Computed values

| Crystal | Space group | Case | Method | Remark | Average electron effective mass [mₑ] |
|---|---|---|---|---|---|
| rhombohedral Si3H12AlN | R3m | - | r²SCAN+rVV10 | - | 1.17 |
| trigonal Hg(ClO4)2·6H2O | P-3m1 | - | r²SCAN+rVV10 | - | 0.89 |
| monoclinic C12H10O4PbS2 | C2/c | - | r²SCAN+rVV10 | - | 3.80 |
| rhombohedral Bi2ZnZrO6 | R3 | - | DFT (r2SCAN) | - | 0.68 |
| rhombohedral ZnAl2Se4 | R-3m | +1% (0001) biaxial strain | r²SCAN+D4 | doubtful | 0.19 |
| CsKInBi | R3m | - | DFT (r2SCAN) | - | 0.44 |
| monoclinic Sn3Se2I2 | C2/m | - | r²SCAN+rVV10 | - | 0.34 |
| trigonal Cs2PtAs2S6 | P-3 | - | r²SCAN+rVV10 | - | 0.92 |
| orthorhombic Li2O | Pnma | - | DFT (r2SCAN) | - | 0.83 |
| triclinic As2S3 | P-1 | (001) in-plane biaxial strain of +2%, no out-of-plane cell relaxation | rev-vdW-DF2 | - | 0.67 |
| monoclinic Ba4Pd3PtTe4 | C2 | - | HISS | doubtful | 0.19 |
| tetragonal Sr2F2ClBr | P4mm | - | AM05 | - | 0.43 |
| K4SI2 | I4/mmm | - | r²SCAN+rVV10 | - | 0.41 |
| Sn3P4 | P-43m | - | DFT (LDA) | - | 0.33 |
| C10H9F3N2O | P21 | - | r²SCAN+rVV10 | - | 6.30 |
| BaP4O11 | P21/c | - | DFT (r2SCAN) | - | 0.61 |
| triclinic C16H20NiO10 | P-1 | - | r²SCAN+rVV10 | - | 1.60 |
| β-O | R-3m | +1% (0001) biaxial strain | DFT (LDA) | - | 2.59 |
| monoclinic BaCuCrF7 | Cc | - | r²SCAN+U | - | 14.00 |
| trigonal NaBaCrF6 | P312 | - | r²SCAN+U | - | 12.00 |
| monoclinic MgSiN2 | Cm | - | AK13 | - | 0.64 |
| beta-As2Te3 | R-3m | sheet, 3 layers | HSE06+D3 | - | 0.06 |
| monoclinic ScVO4 | P2/c | - | DFT (r2SCAN) | - | 3.36 |
| Cs3PO2S2 | Imm2 | - | DFT (PBEsol) | - | 0.40 |